First-principles data

Task: estimate the PBEsol+DMFT result for tetragonal WCo4Al3 (I4/mmm).
Answer: electronic specific-heat coefficient γ 45.784 mJ/(mol K²)

Q: What does r²SCAN give for orthorhombic CaLaNi2Ga4 (Amm2)?
A: The E_hull is 34 meV/atom, the cohesive energy per atom is 3.92 eV/atom, the DOS(E_F) is 0.52 per eV per atom, the bare linear specific-heat coefficient γ_b is 9.76 mJ/(mol K²) and the density is 6.37 g/cc.

Q: What does r²SCAN give for tetragonal CrRh4 (I4/m)?
A: The E_hull is 36 meV/atom, the cohesive energy per atom is 5.14 eV/atom, the DOS(E_F) is 0.90 per eV per atom, the bare linear specific-heat coefficient γ_b is 10.60 mJ/(mol K²) and the density is 11.29 g/cc.

Q: What does r²SCAN give for orthorhombic YMg5Ni2 (Immm)?
A: The E_hull is 68 meV/atom, the cohesive energy per atom is 2.84 eV/atom, the DOS(E_F) is 0.54 per eV per atom, the bare linear specific-heat coefficient γ_b is 10.24 mJ/(mol K²) and the density is 3.45 g/cc.

Q: What does PBEsol+DMFT give for hexagonal TaNbB4 (P6/mmm)?
A: The electronic specific-heat coefficient γ is 5.022 mJ/(mol K²).

Task: estimate the r²SCAN result for antiperovskite Mn3PtN.
Answer: E_hull 0.0 meV/atom, cohesive energy per atom 4.69 eV/atom, DOS(E_F) 0.35 per eV per atom, bare linear specific-heat coefficient γ_b 4.10 mJ/(mol K²), density 9.77 g/cc and formation energy per atom including spin-orbit coupling -0.650 eV/atom

Q: What does r²SCAN give for W2Co3Ni3 (R32)?
A: The E_hull is 153 meV/atom, the cohesive energy per atom is 5.39 eV/atom, the DOS(E_F) is 0.63 per eV per atom, the bare linear specific-heat coefficient γ_b is 11.92 mJ/(mol K²), the density is 12.79 g/cc and the formation energy per atom including spin-orbit coupling is 0.127 eV/atom.

Task: estimate the r²SCAN result for Mg3BN3 (P4/mmm) (at 5 GPa).
Answer: lowest Γ-point phonon frequency excluding acoustic modes (imaginary reported as negative) 151.2 cm^-1, average linear thermal expansion coefficient at 300 K 9.023 ppm/K, in-plane (⊥ c) coefficient of linear thermal expansion at 300 K 10.59 ppm/K, α_c at 300 K 5.884 ppm/K, Grüneisen γ(300 K) 1.436 and isobaric heat capacity at 300 K 120.26 J/(mol K)

Task: estimate the r²SCAN result for orthorhombic La2AgAl5 (Cmcm).
Answer: E_hull 80 meV/atom, cohesive energy per atom 4.00 eV/atom, DOS(E_F) 0.55 per eV per atom, bare linear specific-heat coefficient γ_b 10.32 mJ/(mol K²) and density 4.83 g/cc

Task: estimate the r2SCAN+rVV10 result for amorphous 34.8HfO2–27ZrO2–25.8MgO–12.4Al2O3 (mol%) (remark: a learned potential made the glass).
Answer: vibrational entropy at 300 K 2.15 k_B per atom and ZPE 73.1 meV/atom

Q: What does r²SCAN give for tetragonal Cs2CaF4 (I4/mmm)?
A: The heat capacity at 50 K and constant volume is 66.5 J/(mol K), the heat capacity at 100 K and constant volume is 113.4 J/(mol K), the heat capacity at 200 K and constant volume is 150.5 J/(mol K), the heat capacity at 298 K and constant volume is 162.4 J/(mol K), the heat capacity at 600 K and constant volume is 171.5 J/(mol K) and the heat capacity at 1000 K and constant volume is 173.6 J/(mol K).

Task: estimate the r²SCAN result for cubic Ti3Cu (Pm-3n).
Answer: lowest Γ-point phonon frequency excluding acoustic modes (imaginary reported as negative) 127.9 cm^-1, average linear thermal expansion coefficient at 300 K 9.500 ppm/K, Grüneisen γ(300 K) 1.431, isobaric heat capacity at 300 K 97.40 J/(mol K) and entropy at 298.15 K 122.64 J/(mol K)

Task: estimate the r2SCAN+rVV10 result for orthorhombic HfGeS3 (Pnma).
Answer: heat capacity at 50 K and constant volume 32.5 J/(mol K), heat capacity at 100 K and constant volume 66.5 J/(mol K), heat capacity at 200 K and constant volume 102.0 J/(mol K), heat capacity at 298 K and constant volume 113.5 J/(mol K), heat capacity at 600 K and constant volume 122.0 J/(mol K) and heat capacity at 1000 K and constant volume 123.5 J/(mol K)

Task: estimate the r²SCAN result for tetragonal Ni3Ga2Al (P4/mmm).
Answer: E_hull 24 meV/atom, cohesive energy per atom 4.34 eV/atom, DOS(E_F) 0.41 per eV per atom, bare linear specific-heat coefficient γ_b 5.82 mJ/(mol K²) and density 8.00 g/cc

Task: estimate the PBEsol+DMFT result for orthorhombic Pd2SnSb (Amm2).
Answer: electronic specific-heat coefficient γ 3.416 mJ/(mol K²)

Q: What does r²SCAN give for tetragonal Sc4PS4 (I4/m)?
A: The E_hull is 83 meV/atom, the cohesive energy per atom is 5.50 eV/atom, the DOS(E_F) is 0.28 per eV per atom, the bare linear specific-heat coefficient γ_b is 5.85 mJ/(mol K²) and the density is 3.15 g/cc.

Task: estimate the PBEsol+DMFT result for rhombohedral La2Rh3Ge (R-3m).
Answer: electronic specific-heat coefficient γ 7.638 mJ/(mol K²)

Task: estimate the PBEsol+DMFT result for La2TiMn3B4 (C222).
Answer: electronic specific-heat coefficient γ 38.64 mJ/(mol K²)

Q: What does r2SCAN+rVV10 give for monoclinic Sr5SnTe6 (C2/m)?
A: The S_vib at 50 K is 102 J/(mol K), the S_vib at 100 K is 253 J/(mol K), the S_vib at 200 K is 443 J/(mol K), the S_vib at 298 K is 559 J/(mol K), the S_vib at 600 K is 767 J/(mol K) and the S_vib at 1000 K is 919 J/(mol K).

Task: estimate the r²SCAN result for monoclinic Cu2SO4 (C2/c).
Answer: heat capacity at 50 K and constant volume 37.8 J/(mol K), heat capacity at 100 K and constant volume 67.2 J/(mol K), heat capacity at 200 K and constant volume 100.8 J/(mol K), heat capacity at 298 K and constant volume 122.5 J/(mol K), heat capacity at 600 K and constant volume 154.0 J/(mol K) and heat capacity at 1000 K and constant volume 165.9 J/(mol K)

Q: What does r²SCAN give for trigonal Rb2NaRhH6 (P-3m1)?
A: The heat capacity at 50 K and constant volume is 56 J/(mol K), the heat capacity at 100 K and constant volume is 84 J/(mol K), the heat capacity at 200 K and constant volume is 112 J/(mol K), the heat capacity at 298 K and constant volume is 138 J/(mol K), the heat capacity at 600 K and constant volume is 192 J/(mol K) and the heat capacity at 1000 K and constant volume is 222 J/(mol K).

Q: What does r²SCAN give for tetragonal Ni12Pt3Zn (P4/mmm)?
A: The E_hull is 30 meV/atom, the cohesive energy per atom is 4.74 eV/atom, the DOS(E_F) is 1.02 per eV per atom, the bare linear specific-heat coefficient γ_b is 38.6 mJ/(mol K²), the density is 12.06 g/cc and the formation energy per atom including spin-orbit coupling is -0.093 eV/atom.

Task: estimate the GGA-PBEsol result for TeSe (C2).
Answer: average linear thermal expansion coefficient at 300 K 17.98 ppm/K, Grüneisen γ(300 K) 1.038, isobaric heat capacity at 300 K 49.48 J/(mol K) and entropy at 298.15 K 89.76 J/(mol K)

Task: estimate the PBEsol+DMFT result for hexagonal NbW3S4Se4 (P-6m2).
Answer: electronic specific-heat coefficient γ 8.10 mJ/(mol K²)

Task: estimate the GGA-PBEsol result for cubic YSc3Ag4 (Im-3m).
Answer: average linear thermal expansion coefficient at 300 K 14.31 ppm/K, Grüneisen γ(300 K) 1.830, isobaric heat capacity at 300 K 202.88 J/(mol K) and entropy at 298.15 K 347.52 J/(mol K)

Q: What does PBEsol+DMFT give for orthorhombic TiTa2NiAl8 (Fmmm) (Fmmm configuration, 80% heteroatomic pairs)?
A: The electronic specific-heat coefficient γ is 13.87 mJ/(mol K²).

Task: estimate the r²SCAN result for triclinic Ca2AlTiSi2O9F (P1).
Answer: S_vib at 50 K 10 J/(mol K), S_vib at 100 K 46 J/(mol K), S_vib at 200 K 149 J/(mol K), S_vib at 298 K 243 J/(mol K), S_vib at 600 K 467 J/(mol K) and S_vib at 1000 K 656 J/(mol K)

Q: What does GGA-PBEsol give for AuGaS2 (Cc)?
A: The lowest Γ-point phonon frequency excluding acoustic modes (imaginary reported as negative) is 57.82 cm^-1, the mean high-frequency relative permittivity is 8.380, the average linear thermal expansion coefficient at 300 K is 9.465 ppm/K, the Grüneisen γ(300 K) is 0.445, the isobaric heat capacity at 300 K is 90.92 J/(mol K) and the entropy at 298.15 K is 138.04 J/(mol K).

Task: estimate the r2SCAN+rVV10 result for hexagonal Ag2Bi2Al2S3Cl8 (P-62c).
Answer: heat capacity at 50 K and constant volume 170 J/(mol K), heat capacity at 100 K and constant volume 267 J/(mol K), heat capacity at 200 K and constant volume 354 J/(mol K), heat capacity at 298 K and constant volume 386 J/(mol K), heat capacity at 600 K and constant volume 413 J/(mol K) and heat capacity at 1000 K and constant volume 420 J/(mol K)

Task: estimate the r²SCAN result for triclinic FePd2Au3 (P-1).
Answer: E_hull 32 meV/atom, cohesive energy per atom 3.94 eV/atom, DOS(E_F) 0.45 per eV per atom, bare linear specific-heat coefficient γ_b 6.36 mJ/(mol K²), density 14.98 g/cc and formation energy per atom including spin-orbit coupling -0.092 eV/atom

Task: estimate the r²SCAN result for tetragonal TaNb4V (P4/mmm).
Answer: E_hull 54 meV/atom, cohesive energy per atom 6.37 eV/atom, DOS(E_F) 1.22 per eV per atom, bare linear specific-heat coefficient γ_b 17.28 mJ/(mol K²), density 9.55 g/cc and formation energy per atom including spin-orbit coupling 0.018 eV/atom

Q: What does r²SCAN give for VRh (Cmmm)?
A: The lowest Γ-point phonon frequency excluding acoustic modes (imaginary reported as negative) is 142.3 cm^-1, the average linear thermal expansion coefficient at 300 K is 7.753 ppm/K, the Grüneisen γ(300 K) is 1.998, the isobaric heat capacity at 300 K is 47.70 J/(mol K) and the entropy at 298.15 K is 58.34 J/(mol K).